Computed values

With an optimally tuned hybrid with spin-orbit coupling, we obtain for ZnSi₇P₂ (I-4m2, tetragonal) a calculated band gap of 0.86 eV.
With r2SCAN+SOC, we obtain for HgMoO₄ (C2/c, monoclinic) a calculated band gap of 2.57 eV.
With r²SCAN, we obtain for Ti₂NbSe₄ (C2/m, monoclinic) a resistivity–mean free path product along the worst axis of 94.3 ×10⁻¹⁶ Ω m².
With r²SCAN, we obtain for ZrAu₂Al₂ (P4/nmm, tetragonal) a PDOS(E_F) of zirconium 4d orbitals per eV per atom of Zr of 1.04, a PDOS(E_F) of gold 5d orbitals per eV per atom of Au of 0.083 and a PDOS(E_F) of aluminum 3p orbitals per eV per atom of Al of 0.21.
Calculations on the (100) surface of Zn(BF4)2 (C2/c) (ending in F over F and BF) with r2SCAN+rVV10 yield a surface energy per unit area of 0.11 J/m².
Calculations on Sc3SnB (Pm-3m) with r²SCAN yield a crystal density of 4.37 g/cm³, an energy above the convex hull of competing phases of -12 meV/atom, a cohesive energy E_c of 4.98 eV per atom and a DOS(E_F) of 0.24 per eV per atom.
Calculations on Sc3MgAg4 (P4/mmm) with r²SCAN yield a calculated band gap of 0.00 eV.
With HSE12s, we obtain for NiAs-type TiAs ([11-20], [1-100] shear strain component = +4.5%) a calculated band gap of 0.00 eV.